DFT results

Zr3Ta2N4 [P6_3/mmc] by GGA-PBEsol => net magnetic moment μ 0.0 μ_B/atom
AgBiCuO4 [Imma] by r²SCAN => net magnetic moment μ 0.1 μ_B/atom
La3FeO6 [Cmc2_1] by PBEsol+SOC => net magnetic moment μ 0.5 μ_B/atom
Nb5Sn3 [I4/mcm] by r²SCAN => net magnetic moment μ 0.0 μ_B/atom
Mn6NiBi2 [P-62m], -1% equibiaxial strain in (10-10) by HSE (remark: doubtful) => net magnetic moment μ 0.0 μ_B/atom
Ti2Fe2RhIrAl2 [P-4m2] by r²SCAN => net magnetic moment μ 0.0 μ_B/atom
La10Al5Br4 [I4/mcm] by r2SCAN+rVV10 => net magnetic moment μ 0.0 μ_B/atom
CeCoGe2 [Cmcm] by r²SCAN => net magnetic moment μ 0.0 μ_B/atom
Cu2ScF8 [C2/m] by r²SCAN => net magnetic moment μ 0.0 μ_B/atom
NaSn2VO6 [P21/c] by r2SCAN+U => net magnetic moment μ 0.0 μ_B/atom
Ba5CAs2 [P2_1] by r²SCAN => net magnetic moment μ 0.0 μ_B/atom
Ni6MnFe5 [Cm] by r²SCAN => net magnetic moment μ 1.9 μ_B/atom
BaCa4 [R-3m] by r²SCAN => net magnetic moment μ 0.0 μ_B/atom
Mo3ReSi8 [P4/mmm] by r²SCAN => net magnetic moment μ 0.0 μ_B/atom
Y4CoCr3O12 [P-1] by r2SCAN+U => net magnetic moment μ 0.1 μ_B/atom
B2 YIr [Pm-3m] by r²SCAN => net magnetic moment μ 0.0 μ_B/atom
TiVO4 [P2/c] by r2SCAN+U => net magnetic moment μ 0.2 μ_B/atom
Ba3Mn2O6 [I4/mmm] by r2SCAN+U => net magnetic moment μ 0.0 μ_B/atom
Ta4Zn [P2_1/m] by r²SCAN => net magnetic moment μ 0.0 μ_B/atom
U3TiSb5 [P6_3/mcm] by r2SCAN+rVV10 => net magnetic moment μ 0.9 μ_B/atom
Al2CrO6 [P4_2/mnm] by r²SCAN => net magnetic moment μ 0.0 μ_B/atom
ScZr2NbZn8 [R3m] by r²SCAN => net magnetic moment μ 0.0 μ_B/atom
Mg17Cd22Sb5N6 [P4/mmm] by r²SCAN => net magnetic moment μ 0.0 μ_B/atom
NiCuAu [C2/m] by r²SCAN => net magnetic moment μ 0.0 μ_B/atom